We ran HSE06 on Pd$_9$AgBi$_2$ (#123) and found that its near-Fermi-level density of states (DOS, window half-width ≈ 0.4 eV) is 0.384 states/eV per atom.

We ran r2SCAN on a neutral barium-on-sodium antisite defect (6-fold site) in Na$_{16}$Ba$_6$N (#229) (46-atom cell) and found that its near-Fermi-level density of states (DOS, window half-width ≈ 0.4 eV) is 0.764 states/eV per atom.

We ran r2SCAN on CrIn$_2$Se$_2$S$_2$ (#74) and found that its near-Fermi-level density of states (DOS, window half-width ≈ 0.4 eV) is 0.288 states/eV per atom, its spin polarization ratio near the Fermi energy is 36.59 %, its highest spin magnetic moment among all atomic sites is 3.380 μB and its energy relative to the composition-weighted average of CrIn$_2$Se$_4$ and CrIn$_2$S$_4$ in their Imma forms is 1.732 meV per atom.

We ran optB88-vdW on TaMo$_3$S$_4$Se$_2$Te$_2$ (#156) and found that its near-Fermi-level density of states (DOS, window half-width ≈ 0.4 eV) is 0.377 states/eV per atom.